First-principles data

Task: estimate the AM05 result for ZrSnO4 [Pmmm, no. 47] (remark: doubtful: it includes the strain energy of another functional's geometry).
Answer: total-energy difference E − E(ordered I41md) -36.06 meV atom⁻¹

Task: estimate the r2SCAN result for V_{Ag}^{0} in AgCd2GaS4 [I-42m, no. 121].
Answer: vacancy-induced Δμ_tot 0.00 μB

Task: estimate the r2SCAN with HSE06 band edges result for C_{O} in α-Bi2Mo3O12 (4e (0.38, 0.21, 0.43)).
Answer: (+3/+4) level relative to the valence band maximum 2.45 eV, (+3/+4) level's depth below the conduction band minimum 1.23 eV, (-2/0) level relative to the valence band maximum 2.55 eV and (-2/0) level's depth below the conduction band minimum 1.14 eV

Experiment gives Bi (R-3m) a C33 of 38.1 GPa (trigonal, single crystal, 293 K, ultrasonic), a C44 of 10.8 GPa (trigonal, single crystal, 293 K) and a C66 of 17.65 GPa (trigonal, single crystal).
Task: estimate the LAK result for rhombohedral Bi [R-3m, no. 166].
Answer: elastic modulus C33 17.3 GPa, elastic modulus C44 4.8 GPa and elastic modulus C66 17.7 GPa